Simulation summary

When WTi5Pb18O36 [Cm] is calculated with r2SCAN+rVV10, the unit cell volume (120 atoms) is 1879 Å³.

We ran PBEsol on rock-salt MgSe [Fm-3m] and found that its unit cell volume is 161.7 Å³ and its number of atoms in the cell is 8.

We ran r2SCAN+rVV10 on Tl2TcI4Cl2 [C2/m] and found that its unit cell volume (18 atoms) is 591.5 Å³ and its volume per atom is 32.86 Å³.

We ran PBEsol on SnRb4S4 [P-43m] and found that its unit cell volume is 297.3 Å³ and its number of atoms in the cell is 9.

We ran HSE06 on Hg4N2ICl [P6_3/mmc] and found that its unit cell volume (16 atoms) is 438.2 Å³.

When Sb2Te3 [C2/m] is calculated with BEEF-vdW, the unit cell volume (Z = 2) is 350.0 Å³.

We ran r2SCAN on Pd3Mn2 [Cmmm] and found that its unit cell volume (20 atoms) is 296.8 Å³ and its volume per atom is 14.84 Å³.

When LiSi6N4 [Cc] is calculated with r2SCAN, the unit cell volume (Z = 8) is 1148 Å³ and the volume per atom is 13.05 Å³.